Calculated properties

When NiCu2Zn3 (space group P4/mmm) is calculated with DFT-r2SCAN (remark: doubtful), the direction-averaged ωp is 7.630 eV and the ab-plane unscreened plasma frequency is 7.105 eV.